Calculated properties

AlY<sub>2</sub>Zn [Fm-3m]; rSCAN; mean atomic volume 23.1 Å3/atom
Cu<sub>2</sub>Rh [Cm]; r2SCAN; mean atomic volume 12.4 Å3/atom
Cu<sub>5</sub>InY<sub>12</sub> [Immm]; r2SCAN; mean atomic volume 26.0 Å3/atom
CdI2-type Br<sub>2</sub>Co; r2SCAN+U+rVV10; mean atomic volume 24.7 Å3/atom